When C2H8ZnN2O4Te2 (P2_1/c) (at 8 GPa) is calculated with r2SCAN+rVV10, the lattice parameter along the a axis is 7.201 Å, the b lattice parameter is 9.417 Å, the unit-cell parameter c is 6.039 Å, the theoretical density is 3.715 g/cm3 and the average nearest-neighbor distance ⟨dNN⟩ is 1.175 Å. We ran r2SCAN on Sr2Zn3Si (Fmmm) and found that its average Bader volume per Sr atom is 20.3 Å3, its average Bader volume per Zn atom is 24.9 Å3 and its average Bader volume per Si atom is 31.1 Å3.